DFT results

r2SCAN with HSE06 band edges run on alpha-quartz SiO2, B_Si (remark: further charges may be stable) finished: emission FWHM at 300 K for electron capture in charge state 0 = 0.95 eV
r2SCAN with HSE06 band edges run on Sr2PO3N (Pnma), Sr vacancy, site 4c at 0.16 0.25 0.58 finished: emission FWHM at 300 K for electron capture in charge state -1 = 0.74 eV
r2SCAN with HSE06 band edges run on LiBa2ReN4 (P21/m), Mo on Re's site finished: emission FWHM at 300 K for electron capture in charge state 0 = 0.45 eV
r2SCAN with HSE06 band edges run on Mg4HgS5 (R3m), N on S's site, site 3a at 0 0 0.15 (remark: further charges may be stable) finished: emission FWHM at 300 K for electron capture in charge state 0 = 0.48 eV
r2SCAN with HSE06 band edges run on hexagonal La2O3 (P-3m1), Si_i (remark: further charges may be stable) finished: emission linewidth at 300 K for hole capture by the +2 charge state = 0.71 eV
r2SCAN with HSE06 band edges run on Ca3Ge2As4 (P2_1/c), N_As, site 4e at 0.03 0.69 0.22 finished: emission linewidth at 300 K for hole capture by the -2 charge state = 0.33 eV
r2SCAN+rVV10 with HSE06 band edges run on ordered Mg0.25Cd0.75Te (P-43m), V_Cd (remark: further charges may be stable) finished: emission FWHM at 300 K for electron capture in charge state -1 = 0.36 eV
r2SCAN with HSE06 band edges run on cubic Y2O3, Mg_Y, site 24d at 0.28 0 0.25 (remark: further charges may be stable) finished: emission FWHM at 300 K for electron capture in charge state 0 = 0.64 eV
r2SCAN with HSE06 band edges run on ordered Mg0.25Zn0.75S (P-43m), S_i finished: emission FWHM at 300 K for electron capture in charge state +1 = 0.38 eV
r2SCAN with HSE06 band edges run on Mg2Si2AsP3 (C2), P vacancy, site 4c at 0.25 0.26 0.71 (remark: further charges may be stable) finished: emission linewidth at 300 K for hole capture by the 0 charge state = 0.31 eV